1. trigonal CdHgSeTe (space group P3m1): GGA-PBEsol unit cell volume 126.3 Å³, number of atoms in the cell 4